crystal	symmetry	method	result
K2UO4	Cmmm	GAM	volume of the unit cell 308.7 Å³; number of atoms in the cell 14
indium oxide (In₆O)	R-3m, #166	DFT (LDA)	unit cell volume (hexagonal axes, 42 atoms) 1241 Å³; volume per atom 29.55 Å³
calcium copper silicide (CaCu₂Si₂)	I4/mmm, #139	DFT-PBEsol	cell volume 157.9 Å³; number of atoms in the cell 10
zirconium hafnium sulfide (ZrHf₂S)	Cmcm, #63	HSE12	conventional cell volume (16 atoms) 303.8 Å³
RbY2AgS4	Cmcm	r2SCAN+rVV10	volume of the unit cell (Z = 4) 777.6 Å³
zirconium osmium silicide (ZrOsSi)	P-62m, #189	SevenNet-l3i5 (machine-learned potential)	unit cell volume 145.5 Å³; number of formula units Z 3
Cd₃Zn₃S₂Se₄	Cm, #8	SevenNet-l3i5 (machine-learned potential)	cell volume V (Z = 2) 612.8 Å³
intermetallic YCu₂Ag₃	P6/mmm, #191	DFT-r2SCAN	volume of the conventional unit cell (6 atoms) 108.8 Å³
SrBi3	Pm-3m	vdW-DF-cx	cell volume V 128.5 Å³; number of formula units Z 1; volume per atom 32.12 Å³
ordered Mg₀.₂₅Hg₀.₇₅Se₀.₅Te₀.₅	Cmm2, #35	DFT-PBEsol	unit cell volume (16 atoms) 496.4 Å³
IrGa2	Immm	DFT-PBEsol	cell volume 85.06 Å³; number of formula units Z 2; volume per atom 14.18 Å³
Ge5Si	I-4m2	DFT-r2SCAN	unit cell volume (Z = 2) 268.5 Å³; volume per atom 22.38 Å³
intermetallic Rb₂SrMgBi₂	P-4m2, #115	AM05	conventional cell volume (6 atoms) 247.3 Å³
CaAg2Ge2	I4/mmm	DFT-r2SCAN	volume of the unit cell 203.7 Å³; number of atoms in the cell 10
SiBiTe3	P-31m	r2SCAN+rVV10	conventional cell volume 338.4 Å³; number of atoms in the cell 10
ordered Ca₂MgSb₀.₅As₀.₅Bi	Cm, #8	DFT-PBEsol	unit cell volume 564.9 Å³; number of atoms in the cell 20; volume per atom 28.25 Å³
CuInS2	R3m	r2SCAN+D4	volume of the conventional unit cell (hexagonal axes, 12 atoms) 251.8 Å³
titanium zirconium oxide (TiZr₃O₈)	P2/m, #10	DFT-PBEsol	unit-cell volume 145.3 Å³; number of formula units Z 1
sodium niobium telluride (NaNbTe₂)	P6₃/mmc, #194	DFT-r2SCAN	unit-cell volume 203.8 Å³; number of atoms in the cell 8
titanium zinc carbide (Ti₃ZnC)	P6₃/mmc, #194	r2SCAN+D3(BJ)-ATM	cell volume V 138.2 Å³; number of formula units Z 2; volume per atom 13.82 Å³
strontium hexaboride	Pm-3m, #221	DFT (LDA)	unit cell volume (Z = 1) 70.92 Å³; volume per atom 10.13 Å³
ordered Ba₀.₅Sr₀.₅Cd₂As₂	P-3m1, #164	PET-OMat-S+D3(BJ) (machine-learned potential)	unit cell volume (10 atoms) 261.8 Å³; volume per atom 26.18 Å³
Bi₂Sb₂Te₃	R-3m, #166	DFT (LDA)	cell volume (hexagonal axes) 672.7 Å³; number of formula units Z 3
diamond-structure Pb	Fd-3m	DFT-PBEsol	unit cell volume (8 atoms) 329.8 Å³
lead cadmium selenide (PbCdSe₂)	R-3m, #166	SevenNet-0 (machine-learned potential)	unit cell volume (hexagonal axes, Z = 3) 319.7 Å³
intermetallic Zr₂PtCu	P4/mmm, #123	EAM (force field)	cell volume V 72.00 Å³; number of atoms in the cell 4
americium tribromide	P6₃/m, #176	DFT-r2SCAN	volume of the conventional unit cell 240.6 Å³; number of atoms in the cell 8
yttrium silver zinc phosphide (YAgZnP₂)	P3m1, #156	DFT (LDA)	unit cell volume (5 atoms) 90.58 Å³
Rb₂Cd₂Po₂S	C2/m, #12	r2SCAN+rVV10	cell volume V 501.1 Å³; number of formula units Z 2; volume per atom 35.79 Å³
In2Te	Cmcm	DFT-PBEsol	unit cell volume (Z = 4) 353.2 Å³
ordered Zr₀.₂₅Ti₀.₇₅Ga₀.₂₅Al₀.₇₅	Pm, #6	DFT-r2SCAN	volume of the conventional unit cell 133.7 Å³; number of atoms in the cell 8; volume per atom 16.72 Å³
tungsten	Pm-3n, #223	MACE-MPA-0 (machine-learned potential)	unit cell volume 129.3 Å³; number of atoms in the cell 8